Formula & Symmetry & System & Theory & Remark & Result \\
\hline
FeSnOS & P4/nmm & - & DFT-r2SCAN & - & DOS(E_F) (with SOC) 0.24 per eV per atom \\
Ta₂W₅ & R3̄m & (0001)-oriented surface & DFT (LDA) & - & surface energy 3.8 J/m2 \\
InAlN (In fraction 0.25)/InGaN (In fraction 0.375) interface, (0001) orientation, at the in-plane lattice constant of ZnO & - & - & HSE06+SOC & - & theoretical band gap E_g of In₀.₂₅Al₀.₇₅N 3.556 eV; theoretical band gap E_g of In₀.₃₇₅Ga₀.₆₂₅N 1.871 eV \\
chalcopyrite ZnSiN₂ & - & - & DFT-r2SCAN & signs depend on the cell's orientation & r41^el -0.53 pm/V \\
Rb₄HgAs₂ & R3̄m & - & r2SCAN+rVV10 & - & m_e* (DOS) 0.28 m0; effective density of states for electrons at T = 300 K 3.7e+18 cm^-3; energy separation to the next conduction band 1.59 eV; effective mass (holes) 2.7 m0; effective hole mass for density of states calculations 5.9 m0; hole effective density of states (Nv) at 300 K 3.6e+20 cm^-3 \\
FeCo₄Ga₅ & P4/mmm & - & DFT-HSE06 & doubtful: the run may have ended in a false, metastable or unconverged electronic or spin state & density of states within about 0.2 eV of the Fermi energy 0.224 states/eV per atom; spin polarization near E_F -3.37 %; largest single-site spin moment (m_max) 0.961 μ_B \\
ordered Mg₀.₅Zn₀.₅KHF₂ & I4/mmm & - & DFT-HSE06 & - & atomic volume 13 Å3/atom \\
ordered Sn₂PbSe₁.₅Te₁.₅ & P2/m & P = 2 GPa & DFT-r2SCAN & - & atomic volume 29 Å3/atom \\
ordered Sr₀.₂₅Ca₀.₇₅TiO₃ & Pm & negative charge carriers (e⁻) & HSE06+SOC & - & Seebeck coefficient α for a doping density of 1e+18/cm³ at 600 K -704 μV/K; Seebeck coefficient α for a doping density of 1e+19/cm³ at 600 K -506 μV/K; Seebeck coefficient α for a doping density of 1e+20/cm³ at 600 K -312 μV/K; Seebeck coefficient α for a doping density of 1e+21/cm³ at 600 K -141 μV/K \\
TaRu₃ & I4/mmm & - & DFT-r2SCAN & - & superconducting gap Δ 0.89 meV; relative variation of the superconducting energy gap Δ 58 %; superconducting London penetration depth 43 nm; SC coherence length (ξ) 63 nm; electronic specific heat coefficient γ including electron-phonon enhancement 16 mJ/(K² mol of formula units); DOS at E_F summed over both spin channels 0.96 per eV per atom \\
Ti₃SnO₈ & Immm & missing O atom, lattice site 4i, frac. coords [0, 0, 0.31] & DD-RSH-CAM & further charges may be stable; By its imaginary polar vibration the perfect crystal would distort at 0 K, and these numbers are for the undistorted form & (+2/+1) level relative to the valence band maximum 3.61 eV \\
Hf₅Ru₄Pd & P4/mmm & - & DFT-r2SCAN & - & Re(ε) at 633 nm 5.0; imaginary relative permittivity (2nk) at 633 nm 19 \\